{"compound": "ZnSi2O5", "space_group": "Cmcm", "method": "DFT (PBEsol)", "conventional cell volume (Z = 4) [Å³]": 306.9}
{"compound": "triclinic C6H9F6NdO9", "space_group": "#2", "method": "r²SCAN+rVV10", "unit cell volume (Z = 2) [Å³]": 634.3, "volume per atom [Å³]": 10.23}
{"compound": "NbCoGe", "space_group": "Pnma", "method": "DFT (PBE)", "cell volume (Z = 4) [Å³]": 170.6}
{"compound": "trigonal Ba2EuNiTa2O9", "space_group": "#164", "method": "r²SCAN+U", "volume of the unit cell (15 atoms) [Å³]": 199.5}
{"compound": "Sc3SnB", "space_group": "Pm-3m", "method": "r²SCAN+rVV10", "unit cell volume (Z = 1) [Å³]": 99.55, "volume per atom [Å³]": 19.91}
{"compound": "Sr2Cu3O5", "space_group": "Cmmm", "method": "r²SCAN+U", "volume of the conventional unit cell [Å³]": 263.8, "number of atoms in the cell": 20}
{"compound": "orthorhombic La4N2Se3", "space_group": "#58", "method": "MACE-MPA-0+D3(BJ) (machine-learned potential)", "remark": "doubtful: it relaxed to a cell whose proportions differ from the given one's by over 8%", "volume of the unit cell (Z = 2) [Å³]": 445.2, "volume per atom [Å³]": 24.73}
{"compound": "monoclinic Mg5Se3STe", "space_group": "#8", "method": "HSE06 hybrid DFT", "cell volume (20 atoms) [Å³]": 418.0, "volume per atom [Å³]": 20.90}